DFT results

[GGA-PBEsol] orthorhombic Sc6AsS4 (Cmcm): DOS near E_F (about ±0.4 eV) = 0.607 states/eV per atom
[vdW-DF-C09] rhombohedral Sb (R-3m), Mg substituting for Sb, 1 in 32: DOS near E_F (about ±0.4 eV) = 0.234 states/eV per atom
[r²SCAN] monoclinic NbW3Co3NiGe4 (Pm): DOS near E_F (about ±0.4 eV) = 0.634 states/eV per atom, ΔH_mix relative to NbW3Ni4Ge4 (Pm) and NbW3Co4Ge4 (Pm) = 5.558 meV/atom
[r²SCAN] triclinic SrGaB2S2O4 (P-1): DOS near E_F (about ±0.4 eV) = 0.085 states/eV per atom, maximum zone-centre vibrational frequency of the computational cell = 1407 cm-1
[SOGGA] tetragonal MnSnNi6 (P4/mmm): DOS near E_F (about ±0.4 eV) = 1.005 states/eV per atom, spin polarisation near the Fermi level = 3.91 %, largest local spin magnetic moment μ_spin = 3.217 Bohr magnetons
[SG4] Ge3SiC4 (Pm), Sn substituting for Si, 1 in 4: DOS near E_F (about ±0.4 eV) = 0.247 states/eV per atom
[GGA-PBEsol] cubic ordered Cd0.5Hg0.5Se (Fd-3m): DOS near E_F (about ±0.4 eV) = 0.381 states/eV per atom, relative energy E_rel (reference: P4/mmm ordering) = 15.90 meV/atom
[r²SCAN] monoclinic Fe6CoPtNi4 (Cm), neutral platinum antisite on the nickel site (Pt_Ni) (site 3 of 4), periodic cell with 36 atoms: DOS near E_F (about ±0.4 eV) = 0.709 states/eV per atom, spin polarisation near the Fermi level = -63.29 %, total magnetization of the cell = 65.85 Bohr magnetons, largest local spin magnetic moment μ_spin = 3.045 Bohr magnetons
[r²SCAN] trigonal CoAgAl2 (P-3m1), tin dopant on an aluminum site (Sn_Al), 1 out of 18: DOS near E_F (about ±0.4 eV) = 0.342 states/eV per atom, spin polarisation near the Fermi level = -25.27 %, total magnetization of the cell = 10.1 Bohr magnetons, largest local spin magnetic moment μ_spin = 1.308 Bohr magnetons
[HSE06+D3(BJ)] AgGeSeS2 (C2/m): DOS near E_F (about ±0.4 eV) = 0.330 states/eV per atom
[optPBE-vdW] monoclinic Y6C2N (C2/m), neutral vacancy on the carbon sublattice (V_C), periodic cell with 36 atoms (remark: doubtful: the average over energy may be far from the value at the Fermi level itself, and can even change the other way): DOS near E_F (about ±0.4 eV) = 0.871 states/eV per atom
[OFR2] Ta15W (Pm-3m), V substituting for Ta (site 1 of 4), 1 in 30: DOS near E_F (about ±0.4 eV) = 1.282 states/eV per atom
[r²SCAN] Sn5C (Fmmm): DOS near E_F (about ±0.4 eV) = 0.290 states/eV per atom
[GGA-PBEsol] hexagonal Ti4GaC2Se (P-6m2): DOS near E_F (about ±0.4 eV) = 0.332 states/eV per atom
[LDA] tetragonal V4PdS8 (I-4m2), neutral interstitial oxygen (O_i), periodic cell with 26 atoms: DOS near E_F (about ±0.4 eV) = 0.795 states/eV per atom, spin polarisation near the Fermi level = 2.99 %, total magnetization of the cell = 1.583 Bohr magnetons, largest local spin magnetic moment μ_spin = 0.544 Bohr magnetons
[GGA-PBEsol] Sc5Bi4Te (I4/m), neutral Sc vacancy (next to 5 Bi and 1 Te), 30-atom cell: DOS near E_F (about ±0.4 eV) = 0.298 states/eV per atom